According to GGA-PBEsol, NbVIr2O8 in Immm has a cell volume (24 atoms) of 255.6 Å³ and a volume per atom of 10.65 Å³.

At the r2SCAN meta-GGA level, SrAu8Zn4 in I4/mmm shows a cell volume of 461.8 Å³ and a number of atoms in the cell of 26.

According to SevenNet-0 (machine-learned potential), chromium monoarsenide in Pnma has a cell volume (8 atoms) of 128.2 Å³ and a volume per atom of 16.02 Å³.

At the r2SCAN+U level, KMnGa2(PO4)3·2H2O in C2/c shows a cell volume of 1160 Å³ and a number of formula units Z of 4.